compound	space group	case	method	remark	result	experimental value
AlCd2AgS4	I-42m	Al monovacancy (V_Al)	r2SCAN with HSE06 band edges	further charges may be stable	no. of unpaired e⁻ (charge +3) 0.00; no. of unpaired e⁻ (charge +2) 1; no. of unpaired e⁻ (charge +1) 0.00; no. of unpaired e⁻ (charge 0) 1; no. of unpaired e⁻ (charge -1) 0.00; no. of unpaired e⁻ (charge -2) 1	-
C3H19NNa2O12P2	P-1	-	r2SCAN+rVV10	-	B/G 2.22; vl 5.50 km s⁻¹; transverse speed of sound 2.92 km s⁻¹; mean sound speed 3.26 km s⁻¹; Debye temperature TD 482 K; minimum lattice thermal conductivity κ_min 1.6 W/m-K	-
Li2KRbS2	P4mm	-	DFT (r2SCAN)	-	distance to the convex hull 5 meV atom⁻¹; energy of cohesion 3.18 eV per atom; density ρ 2.47 g/cm³	-
Au2LaRbBr6	R3	-	evGW@r2SCAN	-	calculated lowest direct bandgap 1.752 eV	-
In9Sc2Ca	P4/mmm	-	DFT (r2SCAN)	-	ρλ product along the least favorable axis 13.1 ×10⁻¹⁶ Ω m²	-
GeO	Imm2	-	hybrid DFT (HSE06)	-	electronic dielectric constant 3.81; refractive index 1.95; Δn 0.446; sub-bandgap reflectance 0.104; αel 4.58 Å³ per formula unit	GeO (amorphous): refractive index = 1.78
RuInO4	P2/c	temperature: 600 K	DFT (r2SCAN)	-	lattice thermal conductivity along the a axis 6.1 W/m-K; lattice thermal conductivity κl in the b direction 5.5 W/m-K; κph ∥ c 7.9 W/m-K	-
Pd4V3	P6/mmm	-	DFT (r2SCAN)	-	DOS at EF 0.87 per eV per atom	-
PdCo2	I4/mmm	-	DFT (r2SCAN)	-	interband part of Im ε(ω) at a photon energy of 0.5 eV 65; interband part of Im ε(ω) at a photon energy of 0.75 eV 55; interband part of Im ε(ω) at a photon energy of 1 eV 37; interband part of Im ε(ω) at a photon energy of 1.25 eV 31; interband part of Im ε(ω) at a photon energy of 1.5 eV 29; interband part of Im ε(ω) at a photon energy of 2 eV 21	-
CrSeI	P2_1/m	nanosheet, 2 ML	hybrid DFT (HSE06)	-	surface electron affinity (EA) 4.32 eV	-
CuGeAsS	R3m	Eu on the Cu site (Eu_Cu), growth conditions most conducive to defect formation	r2SCAN with HSE06 band edges	further charges may be stable	E_form (EF at midgap) 2.43 eV	-
BiY3O3	C2/m	-	DFT (r2SCAN)	-	effective electron mass at 24° to the ab-plane normal 1.3 mₑ; electron mass parallel to the b-axis 1.9 mₑ; electron effective mass at 24° from the a axis 4.6 mₑ	-